DFT results

[r2SCAN+rVV10] C13H21Cl2FN2Pd in P-1: C 2p PDOS per atom integrated over occupied states = 2.9, centre of gravity of the occupied C 2p states with respect to the top of the valence band = -5.46 eV, Cl 3p PDOS per atom integrated over occupied states = 5.1, centre of gravity of the occupied Cl 3p states with respect to the top of the valence band = -3.75 eV, F 2p PDOS per atom integrated over occupied states = 5.7, centre of gravity of the occupied F 2p states with respect to the top of the valence band = -2.60 eV